Simulation summary

## PdSr2 (Fm-3m, no. 225)
PBEsol results
unit cell volume (12 atoms): 398.0 Å³

## KAgF3 (Pnma)
r2SCAN results
unit cell volume: 316.9 Å³
number of formula units Z: 4